{"formula": "cubic double perovskite WZnBa₂O₆", "case": "r2SCAN-optimized structure", "xc": "G0W0@HSE06", "calculated direct band gap [eV]": 5.17}
{"formula": "tetragonal LaBaO₂Cl", "sg": "P4mm", "xc": "HSE", "calculated direct band gap [eV]": 4.87, "calculated band gap with SOC [eV]": 4.59}
{"formula": "rhombohedral K₂P", "sg": "R3̄m", "xc": "HSE", "calculated direct band gap [eV]": 0.80}
{"formula": "monoclinic BaEuCN₂Br₂", "sg": "Cm", "xc": "HSE", "calculated direct band gap [eV]": 3.22}
{"formula": "CaCoCmO4", "sg": "I4mm", "xc": "HSE", "calculated direct band gap [eV]": 2.72, "calculated band gap with SOC [eV]": 2.34}
{"formula": "cubic CaNa₆Br₈", "sg": "Fm3̄m", "xc": "HSE", "calculated direct band gap [eV]": 5.62, "calculated band gap with SOC [eV]": 5.44, "calculated minimum direct band gap with spin-orbit coupling [eV]": 5.44}
{"formula": "tetragonal InAgGeSe₄", "sg": "I4̄", "xc": "GW (G0W0@r2SCAN)", "calculated direct band gap [eV]": 2.01, "QP renormalization factor Z_VBM": 0.76, "QP weight at the CBM": 0.79, "calculated band gap with SOC [eV]": 1.93, "calculated minimum direct band gap with spin-orbit coupling [eV]": 1.93, "lab value": "InAgGeSe4 (tetragonal): band gap 1.58 eV"}
{"formula": "PbOsBr6", "sg": "C2/c", "xc": "HSE", "calculated direct band gap [eV]": 1.52}
{"formula": "Bi2ScS4Br", "sg": "C2/m", "xc": "HSE", "calculated direct band gap [eV]": 2.63}
{"formula": "monoclinic C₄H₇CdIN₂OS₂", "sg": "P2₁/c", "xc": "HSE", "calculated direct band gap [eV]": 4.35, "calculated band gap with SOC [eV]": 4.23, "calculated minimum direct band gap with spin-orbit coupling [eV]": 4.23}
{"formula": "cubic SnSrF₆", "sg": "Fm3̄m", "xc": "r2SCAN0", "calculated direct band gap [eV]": 9.63, "ρ [g/cm3]": 3.22, "energy above the convex hull of competing phases [meV per atom]": 8}
{"formula": "SnS2O6F2", "sg": "P21/c", "xc": "HSE", "calculated direct band gap [eV]": 5.80, "calculated band gap with SOC [eV]": 5.57, "calculated minimum direct band gap with spin-orbit coupling [eV]": 5.72}
{"formula": "cubic Bi₁₃O₂₀", "sg": "I23", "xc": "HSE", "calculated direct band gap [eV]": 2.27}
{"formula": "trigonal MoNbCsO₆", "sg": "P3", "xc": "HSE", "calculated direct band gap [eV]": 4.65, "calculated band gap with SOC [eV]": 4.46}
{"formula": "orthorhombic CuLuSrSe₂S", "sg": "Cmcm", "xc": "HSE", "calculated direct band gap [eV]": 2.34, "calculated band gap with SOC [eV]": 1.94}
{"formula": "Y2In3N5", "sg": "Cmc21", "xc": "r²SCAN", "calculated direct band gap [eV]": 1.62}
{"formula": "Cs2KTlF6", "sg": "Fm-3m", "xc": "HSE", "calculated direct band gap [eV]": 6.07, "calculated band gap with SOC [eV]": 5.83, "calculated minimum direct band gap with spin-orbit coupling [eV]": 6.05}
{"formula": "rhombohedral VY₃Li₃S₈", "sg": "R3̄m", "xc": "HSE", "calculated direct band gap [eV]": 1.64}
{"formula": "hexagonal SnBa₂O₃", "sg": "P6₃/mcm", "xc": "r²SCAN", "calculated direct band gap [eV]": 0.83}
{"formula": "orthorhombic NaTeF₅", "sg": "Pnma", "xc": "HSE", "calculated direct band gap [eV]": 6.92, "calculated band gap with SOC [eV]": 6.81}
{"formula": "orthorhombic TiBa₂Ge₂O₈", "sg": "Cmm2", "xc": "HSE06+D3", "calculated direct band gap [eV]": 5.77}
{"formula": "Fr2AgBiI6", "sg": "Fm-3m", "xc": "r2SCAN+rVV10", "calculated direct band gap [eV]": 1.92, "calculated band gap with SOC [eV]": 0.82, "calculated minimum direct band gap with spin-orbit coupling [eV]": 1.42}
{"formula": "monoclinic InK₃Rb₂Br₆", "sg": "C2/m", "xc": "HSE", "calculated direct band gap [eV]": 4.11, "calculated band gap with SOC [eV]": 4.02}
{"formula": "triclinic K₂CdO₁₀Se₂", "sg": "P1̄", "xc": "HSE", "calculated direct band gap [eV]": 4.09}
{"formula": "LiMnIn2Cl5", "sg": "Cmc21", "xc": "HSE", "calculated direct band gap [eV]": 2.59}
{"formula": "MgSiAsP", "sg": "Cc", "xc": "r²SCAN", "calculated direct band gap [eV]": 1.53}
{"formula": "Be3Mn4Si3O12S", "sg": "P-43n", "xc": "HSE", "calculated direct band gap [eV]": 4.77}
{"formula": "hexagonal GaNaSiO₄", "sg": "P6₃", "xc": "HSE", "calculated direct band gap [eV]": 5.86}
{"formula": "K3NaIrO6", "sg": "R-3c", "xc": "HSE", "calculated direct band gap [eV]": 1.34}
{"formula": "orthorhombic K₂SeO₄", "sg": "Fddd", "xc": "HSE", "calculated direct band gap [eV]": 5.91, "calculated band gap with SOC [eV]": 5.85}
{"formula": "C16H13NO3", "sg": "P-1", "xc": "HSE", "calculated direct band gap [eV]": 2.62, "calculated band gap with SOC [eV]": 2.56}
{"formula": "RbTlMnSe2", "sg": "C2/m", "xc": "HSE", "calculated direct band gap [eV]": 2.51, "calculated band gap with SOC [eV]": 2.15}